Computed values

trigonal Lu2Mg9Sc in P-3m1 was studied in PET-OMAD-S (machine-learned potential), where its cell volume V (12 atoms) equals 279.9 Å³. Within r2SCAN, trigonal B3BaF2N3 in P-3 is found to have a cell volume V of 236.7 Å³ and a number of formula units Z of 2.